formula & symmetry & method & result \\
\hline
thallium nickel plutonium oxide (Tl2NiPu3O12) & #2 & r²SCAN+U & average Bader volume of Tl 34.7 Å³; average Bader volume of Ni 8.4 Å³; average Bader volume of Pu 13.6 Å³; average Bader volume of O 15.2 Å³ \\
rubidium terbium silver telluride (RbTb2Ag3Te5) & #63 & r²SCAN+rVV10 & average Bader volume of Rb 28.3 Å³; average Bader volume of Ag 22.6 Å³; average Bader volume of Tb 18.2 Å³; average Bader volume of Te 39.8 Å³ \\
SnGe4Te5 & Immm & r²SCAN+rVV10 & average Bader volume of Sn 23.9 Å³; average Bader volume of Ge 20.5 Å³; average Bader volume of Te 33.4 Å³ \\
Hf6MoIr5 intermetallic & #65 & r2SCAN meta-GGA & average Bader volume of Hf 12.6 Å³; average Bader volume of Mo 19.3 Å³; average Bader volume of Ir 22.9 Å³ \\
Mo2CrRh9 intermetallic & #123 & r2SCAN meta-GGA & average Bader volume of Mo 12.4 Å³; average Bader volume of Cr 10.0 Å³; average Bader volume of Rh 14.7 Å³ \\
LaAu4In5 intermetallic & #12 & r2SCAN meta-GGA & average Bader volume of La 22.7 Å³; average Bader volume of Au 28.3 Å³; average Bader volume of In 22.4 Å³ \\
Mg2Pd5GeSi2 & P4/mbm & r2SCAN meta-GGA & average Bader volume of Mg 6.1 Å³; average Bader volume of Pd 20.5 Å³; average Bader volume of Ge 16.1 Å³; average Bader volume of Si 13.0 Å³ \\
Au2CuGe & P4/mmm & r2SCAN meta-GGA & average Bader volume of Au 19.3 Å³; average Bader volume of Cu 11.6 Å³; average Bader volume of Ge 14.8 Å³ \\
C9H5N2NiS2 & #15 & r²SCAN+rVV10 & average Bader volume of Ni 12.4 Å³; average Bader volume of C 10.5 Å³; average Bader volume of N 22.7 Å³; average Bader volume of H 6.1 Å³; average Bader volume of S 27.8 Å³ \\
calcium iridium silicide (Ca3Ir4Si4) & #217 & r2SCAN meta-GGA & average Bader volume of Ca 13.6 Å³; average Bader volume of Ir 27.1 Å³; average Bader volume of Si 13.8 Å³ \\
CoTeI & #59 & r²SCAN+rVV10 & average Bader volume of Co 12.1 Å³; average Bader volume of Te 27.6 Å³; average Bader volume of I 39.0 Å³ \\
TaNi7Pt4 & P-1 & r2SCAN meta-GGA & average Bader volume of Ta 11.8 Å³; average Bader volume of Ni 10.7 Å³; average Bader volume of Pt 16.8 Å³ \\
ZrPd9Al2 intermetallic & #123 & r2SCAN meta-GGA & average Bader volume of Zr 12.2 Å³; average Bader volume of Pd 17.0 Å³; average Bader volume of Al 7.7 Å³ \\
Tl2B4O7 & #2 & r2SCAN meta-GGA & average Bader volume of Tl 31.8 Å³; average Bader volume of B 1.4 Å³; average Bader volume of O 14.8 Å³ \\
CaPdBi2 intermetallic & #129 & r²SCAN+rVV10 & average Bader volume of Ca 14.4 Å³; average Bader volume of Pd 21.9 Å³; average Bader volume of Bi 33.3 Å³ \\
TlMgUBr6 & P-31c & r²SCAN+U & average Bader volume of Tl 34.7 Å³; average Bader volume of Mg 6.1 Å³; average Bader volume of U 23.1 Å³; average Bader volume of Br 42.1 Å³ \\
CaRu2Al9 intermetallic & #191 & r2SCAN meta-GGA & average Bader volume of Ca 14.6 Å³; average Bader volume of Ru 34.8 Å³; average Bader volume of Al 13.4 Å³ \\
CrMnCoGe & F-43m & r2SCAN meta-GGA & average Bader volume of Cr 11.3 Å³; average Bader volume of Mn 11.3 Å³; average Bader volume of Co 12.4 Å³; average Bader volume of Ge 15.6 Å³ \\
AuRhSe4 & C2/m & r2SCAN meta-GGA & average Bader volume of Au 22.7 Å³; average Bader volume of Rh 15.6 Å³; average Bader volume of Se 22.3 Å³ \\
lanthanum gold zinc silicide (LaAu2ZnSi) & #119 & r2SCAN meta-GGA & average Bader volume of La 22.3 Å³; average Bader volume of Au 24.9 Å³; average Bader volume of Zn 13.8 Å³; average Bader volume of Si 15.9 Å³ \\
TlEuPS4 & #62 & r²SCAN+rVV10 & average Bader volume of Tl 29.5 Å³; average Bader volume of Eu 20.0 Å³; average Bader volume of P 9.8 Å³; average Bader volume of S 28.0 Å³ \\
Ni3CuGa2 intermetallic & #164 & r2SCAN meta-GGA & average Bader volume of Ni 11.7 Å³; average Bader volume of Cu 11.0 Å³; average Bader volume of Ga 11.6 Å³ \\
Zr5PtZn4 intermetallic & #123 & r2SCAN meta-GGA & average Bader volume of Zr 16.1 Å³; average Bader volume of Pt 24.5 Å³; average Bader volume of Zn 19.7 Å³ \\
rhodium indium arsenide (Rh4InAs3) & #44 & r2SCAN meta-GGA & average Bader volume of Rh 16.5 Å³; average Bader volume of In 17.3 Å³; average Bader volume of As 16.0 Å³ \\